Simulation summary

| compound | symmetry | system | theory | net magnetic moment μ [μB/atom] |
|---|---|---|---|---|
| GaNi2Ti | No. 225 | cell parameters taken from TiNi2Sn | PBEsol | 0.00 |
| Ca3BN3 | No. 176 | - | r2SCAN | 0.00 |
| B19 TiPd | Pmma | - | PBE | 0.00 |
| CaBiO2Br | P21/m | - | r2SCAN | 0.00 |
| Ir2Pt7B | R3m | - | r2SCANh | 0.38 |
| Co2Ni3IrP3 | Amm2 | - | LDA | 0.00 |
| Al2Lu2C3 | No. 166 | - | r2SCAN+D3 | 0.00 |
| lead manganite | No. 166 | - | r2SCAN+U | 0.60 |
| TcReW2B2 | No. 8 | - | r2SCAN | 0.00 |
| SnGaBa2 | No. 38 | - | r2SCAN | 0.15 |
| CdPbF4 | No. 123 | - | r2SCAN | 0.00 |
| Na2RuSbO6 | R-3 | - | HSE06 | 0.00 |
| Cd2PtCa | No. 62 | - | r2SCAN | 0.00 |
| BiOBr2 | No. 12 | - | r2SCAN+D4 | 0.00 |
| SrB2O4 | Pbcn | - | r2SCAN+rVV10 | 0.00 |
| AgCs3Se2 | No. 72 | - | r2SCAN | 0.00 |
| Nb2Sr2Ba2O9 | No. 15 | - | r2SCANh | 0.00 |
| CdNa2GeSe4 | No. 82 | - | HSEsol | 0.00 |
| PtPdK4Te4 | No. 47 | - | r2SCAN | 0.00 |
| AlSrGeH | No. 156 | - | r2SCAN+rVV10 | 0.00 |
| HgTl2F6 | No. 99 | - | r2SCAN | 0.00 |
| americium hexaboride | No. 221 | - | PBE | 0.00 |
| selenium(IV) chloride | No. 227 | - | r2SCAN+rVV10 | 0.00 |
| BaI2 | P4/nmm | - | HSE06 | 0.00 |